DFT results

Calculations on O₄Ra₂Ti [#12] with DFT-r2SCAN yield a unit cell volume (28 atoms) of 531.4 Å³. Calculations on CuF₂·2H₂O [#33] with DFT-r2SCAN yield a unit cell volume (Z = 4) of 295.2 Å³ and a volume per atom of 8.200 Å³. With r2SCAN+rVV10, we obtain for CuNi2ScTe8 [P-3m1] a unit cell volume of 292.4 Å³ and a number of atoms in the cell of 12. Calculations on H₄IrMg₃ [#12] with DFT-r2SCAN yield a unit cell volume (Z = 2) of 196.3 Å³. Calculations on AgAl₄Cu [#156] with MS-B86bl yield a unit cell volume (6 atoms) of 93.94 Å³ and a volume per atom of 15.66 Å³. With DFT-PBEsol, we obtain for BaAu4As2 [C2/m] a unit cell volume (Z = 2) of 325.4 Å³. Calculations on Ba₂O₆SnTi [#225] with DFT (LDA) yield a unit cell volume (Z = 4) of 516.7 Å³ and a volume per atom of 12.92 Å³. Calculations on Ge11Sn [P3m1] with SevenNet-0 (machine-learned potential) yield a unit cell volume of 298.2 Å³ and a number of formula units Z of 1.